DFT results

Compound & Symmetry & Theory & Reflectance at a wavelength of 450 nm [%] & Reflectance at a wavelength of 550 nm [%] & Reflectance at a wavelength of 633 nm [%] & Reflectance at a wavelength of 650 nm [%] \\
\hline
ordered HfNiPdIn0.5Al0.5 & P-4m2 & r2SCAN & 41 & 42 & 42 & 42 \\
Ca3Mg7Pd4 & C2/m & r2SCAN & 67 & 78 & 80 & 81 \\
Heusler Ru2CrSn & - & r2SCAN & 58 & 59 & 59 & 58 \\
DyCu4Al8 & I4/mmm & r2SCAN & 66 & 65 & 63 & 63 \\
Pd2AgAu5 & Pbam & r2SCAN & 53 & 51 & 61 & 62 \\
Ca2PtAu & P2_1/m & r2SCAN & 42 & 49 & 43 & 42 \\
PdAu8Al6 & R-3 & r2SCAN & 69 & 70 & 70 & 69 \\
Zr3IrPt2Al3 & P-62m & r2SCAN & 47 & 50 & 52 & 51 \\